Calculated properties

## RbCuHfS3 (space group Cmcm)
DFT (r2SCAN) results
volume of the unit cell: 537.4 Å³
number of atoms in the cell: 24